DFT results

## orthorhombic Y₃Ta₆ON₁₁ (No. 38), close pair
r²SCAN results
shortest distance between the two O atoms: 2.792 Å